Simulation summary

chalcopyrite MgSnAs2 in I-42d / derived from AMSET without the carriers' screening of phonons (r²SCAN's bands fitted to HSE06's, with spin-orbit coupling), and from the phonons' Boltzmann equation (r²SCAN+rVV10) / peak figure of merit with holes at 900 K for the lattice scaled from 300 K: 0.51
wurtzite-derived Mg2SbN3 / derived from AMSET without the carriers' screening of phonons (r²SCAN's bands fitted to HSE06's, with spin-orbit coupling), and from the phonons' Boltzmann equation (r²SCAN+rVV10) / peak figure of merit with holes at 900 K for the lattice scaled from 300 K: 0.0284